First-principles data

* bismuth aluminum iridium oxide BiAlIrO₆ in P3̄1c, (101̄2)-oriented surface, 2 O termination above 2 O and AlIr: r²SCAN mean of the two principal surface stresses (tension positive) -0.1 N/m
* Fe₂Ca₂Si₂C in C2/m, (100)-oriented surface, a half layer of C termination above Ca: r²SCAN mean of the two principal surface stresses (tension positive) 0.6 N/m
* lanthanum magnesium zinc phosphide LaMg₂ZnP₃ in P6₃/mmc, (0001)-oriented surface, a half layer of ZnP termination above Mg: r²SCAN mean of the two principal surface stresses (tension positive) 0.2 N/m
* Ca5Ga2N4 in Cmce, (010) surface, ending in half a plane of N over half a plane of Ca, half a plane of Ca, half a plane of N and Ca: r²SCAN mean of the two principal surface stresses (tension positive) 0.6 N/m
* tungsten oxide W₁₇O₄₇ in P2/m, (102̄)-oriented surface, O termination above O: r²SCAN mean of the two principal surface stresses (tension positive) 2.7 N/m
* SrMg4Ga in Cmcm, (100) surface, ending in SrMg4Ga over SrMg4Ga: r²SCAN mean of the two principal surface stresses (tension positive) 0.5 N/m
* In₂GeSe in I4̄2d, (001)-oriented surface, a half layer of In termination above GeSe: r2SCAN+rVV10 mean of the two principal surface stresses (tension positive) 0.4 N/m
* calcium tin nitride Ca₉Sn₃N₂ in P3̄m1, (101̄0)-oriented surface, a half layer of CaSn termination above 2 Ca: r²SCAN mean of the two principal surface stresses (tension positive) -0.2 N/m
* BaSrAg3 in Cmcm, (021) surface, ending in BaAg over Ag: r²SCAN mean of the two principal surface stresses (tension positive) 0.1 N/m
* NiAsSe in P2₁3, (110)-oriented surface, a half layer of Se termination above Ni₂AsSe: r²SCAN mean of the two principal surface stresses (tension positive) 1.0 N/m
* intermetallic CrAu₄ in I4/m, (101)-oriented surface, Au termination above Au and Cr: r²SCAN mean of the two principal surface stresses (tension positive) 1.3 N/m
* HfZr5N5 in C2/m, (010) surface, ending in HfZr5N5 over HfZr5N5: r²SCAN mean of the two principal surface stresses (tension positive) 3.6 N/m
* intermetallic Sr₅Bi₃ in P6₃/mcm, (0001)-oriented surface, a half layer of Sr termination above Sr₃Bi₃: r2SCAN+rVV10 mean of the two principal surface stresses (tension positive) 0.0 N/m
* Ta5S8 in C2/m, (001) surface, ending in TaS over S: r2SCAN+rVV10 mean of the two principal surface stresses (tension positive) 0.8 N/m
* intermetallic ZrBi in Cmcm, (001)-oriented surface, Bi termination above Zr: r²SCAN mean of the two principal surface stresses (tension positive) 2.4 N/m
* Hg₂GeSiAs₄ in I4̄, (110)-oriented surface, a half layer of HgGe termination above As: r2SCAN+rVV10 mean of the two principal surface stresses (tension positive) 0.7 N/m
* Bi2FeSbO8 in Cmmm, (110) surface, ending in half a plane of Bi over 2 O: r²SCAN mean of the two principal surface stresses (tension positive) 1.8 N/m
* intermetallic YRhIr in Imma, (101)-oriented surface, a half layer of Ir termination above Y: r²SCAN mean of the two principal surface stresses (tension positive) 2.9 N/m
* Bi₂ErO₄Br in P4/mmm, (001)-oriented surface, a half layer of Br termination above Bi: r²SCAN (remark: 4f levels left out) mean of the two principal surface stresses (tension positive) 0.3 N/m
* PtB2S4O16 in P-1, (-111) surface, ending in O (out of BO) over O, B (out of BO) and 4 O: r2SCAN+rVV10 mean of the two principal surface stresses (tension positive) 0.6 N/m
* intermetallic La₈CoRuRh₂ in P2/m, (010)-oriented surface, a half layer of La₂Co termination above La₂Rh: r²SCAN mean of the two principal surface stresses (tension positive) 0.5 N/m